DFT results

Calculations on LaTlInBiSe4 in P2/m, monoclinic with SOGGA11 yield a volume of the conventional unit cell (8 atoms) of 237.0 Å³ and a volume per atom of 29.63 Å³.
Calculations on NiIr2Sn3 in Cmmm, orthorhombic with r2SCAN yield a volume of the conventional unit cell of 227.5 Å³ and a number of formula units Z of 2.
Calculations on YAgOSe in R3m, rhombohedral with SevenNet-0 (machine-learned potential) yield a volume of the conventional unit cell (hexagonal axes, Z = 3) of 222.6 Å³.
Calculations on Co2ZnB in C2/m, monoclinic with PBEsol yield a volume of the conventional unit cell of 153.0 Å³ and a number of atoms in the cell of 16.
Calculations on Al with r2SCAN yield a volume of the conventional unit cell (4 atoms) of 63.47 Å³.
Calculations on Li5Sn in Immm, orthorhombic with r2SCAN yield a volume of the conventional unit cell (36 atoms) of 640.1 Å³.
Calculations on ordered W0.5Mo0.5O3 in Imma, orthorhombic with MACE-MPA-0 (machine-learned potential) yield a volume of the conventional unit cell (32 atoms) of 466.1 Å³ and a volume per atom of 14.57 Å³.
Calculations on Ti2Br5I in Amm2, orthorhombic with r2SCAN+D3(BJ) yield a volume of the conventional unit cell of 474.8 Å³ and a number of formula units Z of 2.
Calculations on K5V3F20 in P-1 with r2SCAN+rVV10 yield a volume of the conventional unit cell of 387.2 Å³ and a number of atoms in the cell of 28.
With rVV10, we obtain for ZrS2Br2 in P-1, triclinic a volume of the conventional unit cell of 265.5 Å³, a number of atoms in the cell of 10 and a volume per atom of 26.55 Å³.
Calculations on ZrTiC2 in P4/mmm, tetragonal with HSE06 yield a volume of the conventional unit cell of 46.16 Å³ and a number of formula units Z of 1.
Calculations on YScSb2 in Pmmn, orthorhombic with r2SCAN+rVV10 yield a volume of the conventional unit cell of 218.9 Å³ and a number of formula units Z of 2.
Calculations on Ba2LaPt3Sn3 in R32, rhombohedral with rev-vdW-DF2 yield a volume of the conventional unit cell (hexagonal axes) of 739.4 Å³, a number of atoms in the cell of 27 and a volume per atom of 27.38 Å³.
With PET-MAD-S 1.6 (machine-learned potential), we obtain for Ca2MgTe3 in P-3m1, trigonal a volume of the conventional unit cell (Z = 1) of 182.1 Å³.
Calculations on MoIrGe in F-43m, cubic with vdW-DF3-opt2 yield a volume of the conventional unit cell of 206.3 Å³, a number of formula units Z of 4 and a volume per atom of 17.19 Å³.
Calculations on Sr2Pd4In3Ge in P-4m2, tetragonal with r2SCAN yield a volume of the conventional unit cell of 226.7 Å³ and a number of atoms in the cell of 10.
With r2SCAN+rVV10, we obtain for BaAg2C3S2 in P-3m1, trigonal a volume of the conventional unit cell (Z = 2) of 290.9 Å³.
With r2SCAN, we obtain for NaBi2InO6 in P3, trigonal a volume of the conventional unit cell (Z = 3) of 414.9 Å³.
With PET-MAD-S 1.6 (machine-learned potential), we obtain for CsRbAg2BrCl3 in Cm, monoclinic a volume of the conventional unit cell of 514.5 Å³ and a number of formula units Z of 2.
With r2SCAN, we obtain for RbAcHgTe3 in Cmcm, orthorhombic a volume of the conventional unit cell (Z = 4) of 968.4 Å³.
With HSE06+D3, we obtain for InAlSe3 in Cmc2_1, orthorhombic a volume of the conventional unit cell of 517.4 Å³ and a number of formula units Z of 4.
With PET-OMat-S (machine-learned potential), we obtain for Ta9Ir in C2/m, monoclinic a volume of the conventional unit cell (Z = 2) of 355.3 Å³.
Calculations on Ti2Cd in I4/mmm with r2SCAN yield a volume of the conventional unit cell of 109.0 Å³, a number of atoms in the cell of 6 and a volume per atom of 18.16 Å³.
With PBEsol, we obtain for AgCd2InSe4 in Cm, monoclinic a volume of the conventional unit cell (16 atoms) of 442.5 Å³.